Q: What does GGA-PBEsol give for tetragonal YOF?
A: The volume of the unit cell is 78.71 Å³ and the number of formula units Z is 2.

Q: What does LDA give for GeSSe (space group I212121) (remark: doubtful: it relaxed to a cell whose proportions differ from the given one's by over 8%)?
A: The unit cell volume is 284.0 Å³ and the number of atoms in the cell is 12.

Task: estimate the r2SCAN+rVV10 result for La6Ge2TeSe3 (space group C2/m).
Answer: unit cell volume (24 atoms) 722.6 Å³

Q: What does GGA-PBEsol give for ordered Hg₀.₇₅Cd₀.₂₅S (space group No. 215)?
A: The unit cell volume (8 atoms) is 201.5 Å³.